Calculated properties

Compound; Space group; System; Theory; Remark; Result
TaTiHf2N; No. 123; -; r2SCAN meta-GGA; -; bulk modulus B 179 GPa
AcPtGeO6; P312; -; r2SCAN meta-GGA; -; "occupation n_5d per Pt atom 7.3; mean energy of the filled platinum 5d states measured from the Fermi level -4.31 eV; occupation n_6d per Ac atom 0.9; mean energy of the filled actinium 6d states measured from the Fermi level -3.45 eV; occupation n_5f per Ac atom 0.4; mean energy of the filled actinium 5f states measured from the Fermi level -2.90 eV"
LaTiTeO6; P312; -; r2SCAN meta-GGA; -; resistivity × MFP, worst axis 576 ×10⁻¹⁶ Ω m²
Ag2SrGeS4; No. 121; -; r2SCAN meta-GGA; -; "vertical energy gap from the conduction band edge to the next band up 2.04 eV; smallest separation ΔE_min to the next band for near-edge hole states 1.61 eV; smallest principal effective mass of holes 0.39 mₑ; largest principal effective mass of holes 1.06 mₑ; absolute VBM offset between spin channels 0.00 eV; separation ΔE between the top valence band and the next lower band at the hole band edge 1.77 eV"
As21Ge30Se49 glass; -; -; r²SCAN+rVV10; "a learned potential made the glass; this method failed its lab check; its conductivities tend to be low"; "100 K thermal conductivity by the Allen-Feldman (AF) method 0.152 W/mK; 150 K thermal conductivity by the Allen-Feldman (AF) method 0.163 W/mK; 200 K thermal conductivity by the Allen-Feldman (AF) method 0.167 W/mK; 250 K thermal conductivity by the Allen-Feldman (AF) method 0.170 W/mK; 400 K thermal conductivity by the Allen-Feldman (AF) method 0.172 W/mK; 500 K thermal conductivity by the Allen-Feldman (AF) method 0.173 W/mK"
RhCoSi4; No. 123; -; HSE06 hybrid DFT; -; computed VBM–CBM gap 0.0 eV
BaI2·2H2O; C2/c; -; r2SCAN meta-GGA; -; constant-volume specific heat capacity at 298 K 0.350 J g⁻¹ K⁻¹
TiBe5; No. 191; using the Be5Hf cell parameters; r2SCAN meta-GGA; -; "ab-plane electron-phonon resistivity at room temperature 30.13 micro-ohm cm; phonon-limited resistivity along the c axis at room temperature 29.82 micro-ohm cm; electron-phonon coupling constant λ 0.343; mean free path of electrons at room temperature 7.565 nm"
CrNi12Si3; P4/mmm; -; r2SCAN meta-GGA; -; "μ_0M 0.13 T; spin polarization at E_F 39 %"
C12H9BrN2O2S; P-1; -; r²SCAN+rVV10; -; "conduction-band density-of-states effective mass 8.2 mₑ; 300 K effective density of conduction-band states N_C 5.9e+20 cm⁻³; E_CB2 − E_CB1 0.03 eV; hole effective mass m_h* 3.3 mₑ; hole DOS effective mass 3.7 mₑ; effective density of states for holes at room temperature 1.8e+20 cm⁻³"
Ba2MgS2Cl2; I4/mmm; -; MS1; -; formation energy from the elements -2.2 eV per atom
ZrOSe; No. 198; -; r2SCAN meta-GGA; without LO-TO splitting; highest phonon wavenumber at q = 0 (without LO–TO splitting) 521 cm^-1
Cu4AgAu; F-43m; -; r2SCAN meta-GGA; -; "wavelength of the reflectance dip 620 nm; R_min at the reflectivity dip 62 %"
Sb3SCl7; Cm; -; r²SCAN+rVV10; -; "NN Sb–Cl separation 2.39 angstrom; NN Sb–S separation 2.52 angstrom"
Fm-3m DyH2(111) on P-4m2 InGaP2(100) [zincblende (110)]; -; -; r²SCAN+rVV10; this method failed a lab check: work of separation; ideal work of separation (W_sep) 1.36 J/m^2
Ag2Te2O7; Imma; -; HSE06 with spin–orbit coupling; -; "intrinsic Seebeck coefficient along the a axis at 600 K -514 μV/K; intrinsic Seebeck coefficient along the a axis at 900 K -356 μV/K; undoped thermopower at 600 K with ∇T along b -470 μV/K; undoped thermopower at 900 K with ∇T along b -335 μV/K; intrinsic c-axis thermopower at 600 K -476 μV/K; intrinsic c-axis thermopower at 900 K -347 μV/K"